Simulation summary

With r²SCAN+D3(BJ), we obtain for a two-dimensional structure of triclinic PtSe₄Te (P-1) (3 ML) a cleavage energy of 0.40 J m-2.

Calculations on a two-dimensional structure of monoclinic Ge₂SSe (P2₁/c) (1 ML) with DFT (LDA) (remark: doubtful: it relaxed to a cell whose proportions differ from the given one's by over 8%) yield a cleavage energy of 0.53 J m-2.

With r²SCAN+rVV10, we obtain for a two-dimensional structure of monoclinic NiC₄N₂H₈O₄ (C2/m) (2 ML) a cleavage energy of 0.49 J m-2.

Calculations on a sheet of HfZr3S8 (R-3m) (3 layers) with r²SCAN+D3(BJ) yield a cleavage energy of 0.34 J m-2.

With r²SCAN+D3(BJ), we obtain for a two-dimensional structure of orthorhombic AtHfN (Pmmn) (2 ML) a cleavage energy of 0.29 J m-2.

Calculations on a two-dimensional structure of monoclinic Hf₂Te₆V (C2/m) (2 ML) with r²SCAN+D3(BJ) yield a cleavage energy of 0.36 J m-2.

With DFT (LDA), we obtain for a two-dimensional structure of monoclinic F₂MnS₆ (C2/m) (1 ML) (remark: not the ground state) a cleavage energy of 0.42 J m-2.

With r²SCAN+D3(BJ)-ATM, we obtain for a sheet of InSbSe3 (P3m1) (2 layers) a cleavage energy of 0.28 J m-2.

With SevenNet-0+D3(BJ) (machine-learned potential), we obtain for a two-dimensional structure of monoclinic GeO₆Pd₂ (C2/m) (3 ML) a cleavage energy of 0.24 J m-2.

With PET-MAD-S 1.6+D3(BJ) (machine-learned potential), we obtain for a two-dimensional structure of monoclinic S₇SeSn₂Zr₂ (Pm) (1 ML) a cleavage energy of 0.32 J m-2.

With r²SCAN+D3(BJ), we obtain for a two-dimensional structure of monoclinic AsCuF₅ (C2/c) (2 ML) (remark: not the ground state) a cleavage energy of 0.40 J m-2.

Calculations on a two-dimensional structure of rhombohedral chromium disulfide (CrS₂) (R3m) (4 ML) with DFT (LDA) yield a cleavage energy of 0.19 J m-2.

Calculations on a two-dimensional structure of orthorhombic vanadium(IV) oxyfluoride (VOF₂) (Imm2) (3 ML) with rev-vdW-DF2 yield a cleavage energy of 0.24 J m-2.

Calculations on a two-dimensional structure of monoclinic HfSe₆Ta₂ (C2/m) (1 ML) with r²SCAN+D3(BJ) yield a cleavage energy of 0.43 J m-2.

Calculations on a two-dimensional structure of monoclinic S₃SeW₂ (P2₁/m) (1 ML) with PET-MAD-S 1.6+D3(BJ) (machine-learned potential) yield a cleavage energy of 0.46 J m-2.

Calculations on a sheet of ZrS2Br2 (P-1) (2 layers) with r²SCAN+D3(BJ)-ATM yield a cleavage energy of 0.19 J m-2.